Computed values

According to rev-vdW-DF2, (Br2)(Cl2)(ICl3) (P1) has a total spin moment of 0.00 μB/formula unit.
According to r²SCAN+rVV10, Rb2W3Mo3Te3Se3 (P-6) has a magnetic moment of 0.00 μB per formula unit.
According to SOGGA11, MnNi2As (P4/mmm) has a magnetic moment of 0.00 μB per formula unit.
According to DFT-r2SCAN, CrZnO2 (R-3m) (remark: another spin order may be lower) has a total magnetic moment of 2.56 μB per formula unit.
At the DFT-r2SCAN level, Ti3TaSi4 (Pm) shows a magnetic moment per formula unit of 0.00 μB.
At the DFT-r2SCAN level, Al4Si2C5 (P1) shows a magnetic moment per formula unit of 0.00 μB.
At the TPSS level, Hf2CrN3 (I4/mmm) (remark: another spin order may be lower) shows a total spin moment of 2.46 μB per formula unit.
At the DFT-PBE level, KYCr2O6 (P4/mmm) (remark: another spin order may be lower) shows a magnetic moment of 4.0 μB/formula unit.
At the DFT-r2SCAN level, Mg2Mn3Pt5 (P4/m) shows a total magnetic moment of 0.00 μB per formula unit.
According to LAK, Ce2YScO6 (P3m1) (remark: another spin order may be lower) has a total spin moment of 2.0 μB/formula unit.
According to DFT-r2SCAN, Ba4CrHfMo2O12 (R-3m) has a net magnetic moment of 0.00 μB/formula unit.
At the rev-vdW-DF2 level, HfV2SSe5 (P3m1) (remark: another spin order may be lower) shows a magnetic moment of 2.01 μB per formula unit.
According to DFT-r2SCAN, Sc5FeSe6 (P-31m) (remark: not the ground state) has a net moment of 2.32 μB/formula unit.
At the DFT-r2SCAN level, Ga2GeO5 (Pnnm) shows a total magnetic moment of 0.00 μB per formula unit.
According to DFT-r2SCAN, MgCu5Ga7 (Imm2) has a magnetic moment of 0.00 μB/formula unit.
According to DFT-r2SCAN, Cs3NpF6 (C2/m) has a total magnetic moment per formula unit of 4.0 μB.